First-principles data

With PBEsol+DMFT at 600 K with a fixed double counting, paramagnetic, we obtain for Mn2SiB2 (P4/mbm) a DMFT bandgap E_g in the PM phase of 0.0 eV, a mass renormalisation factor within DMFT of 2.84, a DMFT electronic specific heat coefficient per formula unit of 53.9 mJ/(mol K²), a largest instantaneous local magnetic moment along one axis from DMFT of 2.09 μ_B and a long-time μ_loc (DMFT) of 1.04 μ_B.
Calculations on CsHgPO4 (Pnma) with DFT-r2SCAN yield a shortest P–O distance of 1.53 Å, a shortest Hg–O distance of 2.06 Å and a shortest Cs–O distance of 3.08 Å.
With DFT-HSE06, we obtain for NbOTe4Cl4 (P-1) a computed direct gap E_g^dir of 1.20 eV, a computed band-gap energy (incl. SOC) of 1.16 eV and a computed smallest direct gap including spin–orbit coupling (SOC) of 1.20 eV.
Calculations on BaAg2AsTe4 (I222) with r2SCAN+rVV10 yield a volume-normalised absorption cross-section of a small spherical particle in water over 400–700 nm of 12 μm²/μm³ and a volume-normalised absorption cross-section of a small spherical particle in water over 700–1350 nm of 4.2 μm²/μm³.
Calculations on C8H6BCl2N (P-1) with r2SCAN+rVV10 yield an E_above_hull of 320 meV per atom, an E_coh of 5.05 eV atom⁻¹ and a D_calc of 1.60 g cm⁻³.
With PBEsol+DMFT, we obtain for the α-PbCl2-type MnF2(001) surface (thickness t = 13.7 Å) (remark: not the ground state) a maximum dynamically screened moment of a d shell in the paramagnetic state of 4.923 μ_B and an instantaneous d-shell moment (maximum over sites) of 4.930 μ_B.
With DFT-r2SCAN, we obtain for YCo2Al10 (Cmcm) a principal EFG component V_zz at the Y site of 1.36 ×10²¹ V/m², an EFG asymmetry parameter η at the Y site of 0.09, a principal EFG component V_zz at the Co site of -0.49 ×10²¹ V/m², an EFG asymmetry parameter η at the Co site of 0.95, a modulus of the cobalt nuclear quadrupole coupling e²Qq/h of 5.01 MHz and a highest ν_NQR(Co) of 0.969 MHz.
Calculations on an oxygen vacancy in beta-PbTeO3 (Wyckoff position 4a (0.12, 0.48, 0.6)) with r2SCAN with HSE06 band edges yield a (2+/0) level relative to the valence band maximum of 2.17 eV, a (2+/0) level's depth below the conduction band minimum of 1.65 eV, a (0/2-) level relative to the valence band maximum of 2.90 eV and a (0/2-) level's depth below the conduction band minimum of 0.92 eV.